r2SCAN run on CsGeB₃O₇ (space group Pna2₁) finished: VB1–VB2 splitting = 0.00 eV
r2SCAN+U+rVV10 run on Mn(H₂PO₄)₂·4H₂O (space group P1̄) finished: shear elastic modulus = 13.1 GPa, Young's modulus E = 34.9 GPa, lateral contraction ratio ν = 0.33, mass density = 2.24 g/cm3, bulk modulus B = 33.0 GPa, universal anisotropy = 1.4
r2SCAN+rVV10 run on Cs₂PaI₂Cl₄ (space group I4/mmm) finished: CBM effective mass = 8.30 mₑ
r2SCAN run on Ca₂Cu(PO₄)₂ (space group P1̄) finished: magnetization = 0.069 T